{"formula": "amorphous Si0.77P0.23O2.115", "xc": "r2SCAN+rVV10", "remark": "a learned potential made the glass", "electronic dielectric constant": 2.23, "static dielectric constant": 4.22}
{"formula": "CsAg2BrCl2", "sg": "P21/m", "xc": "r2SCAN+rVV10 shifted to the HSE06 gap", "refractive index at 589 nm (along b)": 1.91, "refractive index at 589 nm (at 32° from c)": 1.91, "refractive index at 589 nm (at 15° from a)": 1.94}
{"formula": "MgSrO4", "sg": "C2, no. 5", "case": "+1.5% biaxial strain in the (100) plane, other dimensions held", "xc": "RS-DDH", "computed band gap [eV]": 6.06}
{"formula": "GaTeCl", "sg": "Pnnm", "case": "Ga on Te's site, in the growth that favours it most", "xc": "r2SCAN+rVV10 with HSE06 band edges", "remark": "further charges may be stable; From another starting structure this defect rearranged the whole cell, so a lower form exists, its energies are upper limits, and its levels may be wrong", "formation energy with Fermi level in mid gap [eV]": 1.65}
{"formula": "Ni4GeSi3", "sg": "P2_1/m, no. 11", "xc": "r²SCAN", "elastic constant (C44) [GPa]": 107, "elastic constant (C55) [GPa]": 135, "elastic constant (C66) [GPa]": 133, "elastic constant (C15) [GPa]": 5.4, "elastic constant (C25) [GPa]": -0.5, "elastic constant (C35) [GPa]": -7.2}
{"formula": "BaNi5P2", "sg": "Immm", "xc": "r²SCAN", "energy of formation [eV per atom]": -0.51}
{"formula": "CrZr4N5", "sg": "R-3m, no. 166", "case": "+3.6% uniaxial strain along [0001], other dimensions held", "xc": "PBEsol+DMFT", "largest lasting moment of a d shell in the paramagnet [μB]": 2.292, "largest instantaneous moment of a d shell [μB]": 2.678}
{"formula": "PdNi2S4", "sg": "Fd-3m, no. 227", "xc": "r²SCAN", "electrons per atom (filled shells, Ni 3d)": 8.5, "band centre from the Fermi level (filled shells, Ni 3d) [eV]": -3.10, "electrons per atom (filled shells, Pd 4d)": 8.9, "band centre from the Fermi level (filled shells, Pd 4d) [eV]": -3.34, "electrons per atom (filled shells, S 3p)": 4.5, "band centre from the Fermi level (filled shells, S 3p) [eV]": -4.58}
{"formula": "CaTi on a-ZrO2", "xc": "r²SCAN", "remark": "a learned potential made the glass; this method failed a lab check: effective work function on HfO₂", "effective work function [eV]": 3.563}
{"formula": "TiCu2P2", "sg": "P-3m1, no. 164", "case": "on the lattice of Cu2HfP2", "xc": "PBEsol+DMFT", "largest lasting moment of a d shell in the paramagnet [μB]": 0.121, "largest instantaneous moment of a d shell [μB]": 1.581, "mass enhancement of the quasiparticles": 1.154}
{"formula": "AuFe2Sc5", "sg": "I4/mcm, no. 140", "xc": "r²SCAN", "energy of formation [eV per atom]": -0.24}
{"formula": "HgRb2H4", "sg": "Fddd, no. 70", "xc": "r²SCAN", "density [g/cm³]": 4.06, "cohesive energy [eV/atom]": 1.75}